Calculated properties

crystal	symmetry	theory	remark	result
Ti₁₇O₂₄N₆	C2, No. 5	r²SCAN+U shifted to the HSE06 gap	-	computed onset above band gap 0.05 eV; onset of direct absorption at 10 per μm 1.18 eV; direct absorption at 589 nm 2.5 per μm; efficiency of an ideal solar cell 0.5 μm thick by direct absorption 29.6 %
ThH₂Po	Pmmn, No. 59	r²SCAN shifted to the HSE06 gap	-	computed onset above band gap 0.57 eV; onset of direct absorption at 10 per μm 2.17 eV; direct absorption at 589 nm 5.7 per μm; efficiency of an ideal solar cell 0.5 μm thick by direct absorption 19.5 %
C₃₄H₃₀N₄O₁₂	P1̄, No. 2	r²SCAN+rVV10 shifted to the HSE06 gap	-	computed onset above band gap 0.08 eV; onset of direct absorption at 10 per μm 2.85 eV; direct absorption at 589 nm 0.00 per μm; efficiency of an ideal solar cell 0.5 μm thick by direct absorption 11.1 %
Rb₂Nd₂PaS₆	C2/m, No. 12	r²SCAN+rVV10 shifted to the HSE06 gap	4f levels left out	computed onset above band gap 0.06 eV; onset of direct absorption at 10 per μm 2.10 eV; direct absorption at 589 nm 10 per μm; efficiency of an ideal solar cell 0.5 μm thick by direct absorption 21.0 %
K₂CoBr₅	I4mm, No. 107	r²SCAN+U+rVV10 shifted to the HSE06 gap	-	computed onset above band gap 0.02 eV; onset of direct absorption at 10 per μm 0.72 eV; efficiency of an ideal solar cell 0.5 μm thick by direct absorption 18.7 %
K₂ScCrS₄	P2/m, No. 10	r²SCAN shifted to the HSE06 gap	-	computed onset above band gap 0.25 eV; onset of direct absorption at 10 per μm 2.93 eV; direct absorption at 589 nm 0.00 per μm; efficiency of an ideal solar cell 0.5 μm thick by direct absorption 8.1 %
Mn₂Hf₃S₈	C2/m, No. 12	r²SCAN shifted to the HSE06 gap	-	computed onset above band gap 0.49 eV; onset of direct absorption at 10 per μm 2.60 eV; direct absorption at 589 nm 1.1 per μm; efficiency of an ideal solar cell 0.5 μm thick by direct absorption 16.0 %
CrZrO₄	P1, No. 1	r²SCAN+U shifted to the HSE06 gap	-	computed onset above band gap 0.10 eV; onset of direct absorption at 10 per μm 2.67 eV; direct absorption at 589 nm 0.00 per μm; efficiency of an ideal solar cell 0.5 μm thick by direct absorption 12.1 %
KSmTe2	R-3m	r²SCAN+rVV10 shifted to the HSE06 gap	4f levels left out	computed onset above band gap 0.91 eV; onset of direct absorption at 10 per μm 2.88 eV; direct absorption at 589 nm 0.00 per μm; efficiency of an ideal solar cell 0.5 μm thick by direct absorption 4.6 %
CsNaPtSb₂	Cmcm, No. 63	r²SCAN+rVV10 shifted to the HSE06 gap	-	computed onset above band gap 0.44 eV; onset of direct absorption at 10 per μm 1.58 eV; direct absorption at 589 nm 48 per μm; efficiency of an ideal solar cell 0.5 μm thick by direct absorption 21.9 %
Li₂AgPdF₆	P1, No. 1	r²SCAN shifted to the HSE06 gap	-	computed onset above band gap 0.10 eV; onset of direct absorption at 10 per μm 2.50 eV; direct absorption at 589 nm 0.00 per μm; efficiency of an ideal solar cell 0.5 μm thick by direct absorption 14.0 %
LaPuCd₂As₂O₂	P4mm, No. 99	r²SCAN shifted to the HSE06 gap	-	computed onset above band gap 0.33 eV; onset of direct absorption at 10 per μm 2.63 eV; direct absorption at 589 nm 0.67 per μm; efficiency of an ideal solar cell 0.5 μm thick by direct absorption 21.8 %
RbLa₉Ir₄O₂₄	I4/m, No. 87	r²SCAN shifted to the HSE06 gap	-	computed onset above band gap 0.16 eV; onset of direct absorption at 10 per μm 1.59 eV; direct absorption at 589 nm 4.1 per μm; efficiency of an ideal solar cell 0.5 μm thick by direct absorption 26.9 %
CaNb₂S₄	Pbcm, No. 57	r²SCAN shifted to the HSE06 gap	-	computed onset above band gap 0.67 eV; onset of direct absorption at 10 per μm 2.03 eV; efficiency of an ideal solar cell 0.5 μm thick by direct absorption 16.1 %
AgGaGe₂Se₆	Cc, No. 9	r²SCAN+rVV10 shifted to the HSE06 gap	-	computed onset above band gap 0.05 eV; onset of direct absorption at 10 per μm 2.90 eV; direct absorption at 589 nm 0.00 per μm; efficiency of an ideal solar cell 0.5 μm thick by direct absorption 17.1 %
Ca4ReN5	I4	r²SCAN shifted to the HSE06 gap	-	computed onset above band gap 0.09 eV; onset of direct absorption at 10 per μm 2.71 eV; direct absorption at 589 nm 0.00 per μm; efficiency of an ideal solar cell 0.5 μm thick by direct absorption 10.6 %